| formula | space group | system | functional | longitudinal modulus, as AMSET was given it [GPa] |
|---|---|---|---|---|
| Zn<sub>2</sub>CaAs<sub>2</sub> | No. 164 | temperature: 600, carriers: electrons, doping: 19 | DFT-r2SCAN | 120 |
| Lu6UO12 | R-3 | - | strained cells' stresses (r2SCAN) | 239 |
| Cd<sub>3</sub>Te<sub>2</sub>Se | No. 9 | - | strained cells' stresses (r2SCAN+rVV10) | 65 |
| Ba3MgTe2S3 | P21 | - | strained cells' stresses (r2SCAN+rVV10) | 35 |
| NbSe<sub>2</sub>I<sub>2</sub> | No. 12 | temperature: 600, bands: hse06, carriers: electrons, doping: 19 | strained cells' stresses (r2SCAN+rVV10) | 39 |
| Cu2MgBr4 | I-42m | - | strained cells' stresses (r2SCAN) | 35 |
| Y3AlTe4Se2 | Cmc21 | temperature: 900, bands: hse06, carriers: holes, doping: 19 | strained cells' stresses (r2SCAN+rVV10) | 85 |
| Ni<sub>2</sub>NbScGe<sub>2</sub> | No. 160 | - | strained cells' stresses (r2SCAN) | 265 |
| clinoenstatite-type magnesium metagermanate | - | - | strained cells' stresses (r2SCAN) | 226 |
| CuKS | No. 62 | - | strained cells' stresses (r2SCAN) | 26 |
| Cs<sub>2</sub>GeSe<sub>3</sub> | No. 12 | - | strained cells' stresses (r2SCAN+rVV10) | 23 |
| ordered CuIn<sub>0.5</sub>Ga<sub>0.5</sub>S<sub>2</sub> | No. 121 | - | strained cells' stresses (r2SCAN) | 122 |
| ordered BeSn<sub>0.5</sub>Ge<sub>0.5</sub>As<sub>2</sub> | No. 82 | - | strained cells' stresses (r2SCAN) | 140 |